Computed values

## Sr2Pd4AuSn3 [P-4m2, no. 115]
r²SCAN results
zz component of the Sr electric-field-gradient tensor in its principal axis system: 1.00 ×10²¹ V/m²
EFG asymmetry parameter η at the Sr site: 0.65
modulus of the strontium nuclear quadrupole coupling e²Qq/h: 7.38 MHz
maximum strontium nuclear quadrupole resonance (NQR) frequency: 1.19 MHz

## RbNaZnBr4 [P2_1/m, no. 11]
r2SCAN+rVV10 results
nearest-neighbour Zn–Br distance: 2.37 Å
nearest-neighbour Na–Br distance: 2.90 Å
nearest-neighbour Rb–Br distance: 3.31 Å

## Lu2Ti4O11 [C2/c, no. 15], interstitial H atom
r2SCAN with HSE06 band edges results
remark: further charges may be stable
no. of unpaired electrons for defect charge +1: 0.00
no. of unpaired electrons for defect charge 0: 1

## (10-10)-oriented GaTi3N2 surface [P6_3/mmc, no. 194], 0.5 Ga (out of GaTi) termination above Ti (out of TiN), N (out of TiN), Ga0.5Ti (out of GaTi) and TiN
r²SCAN results
specific surface energy: 1.69 J/m2